First-principles data

formula & space group & method & main peak of electron energy loss by TDDFT [eV] \\
\hline
Al$_3$BS$_6$ & P6$_3$, no. 173 & time-dependent r2SCAN & 18.8 \\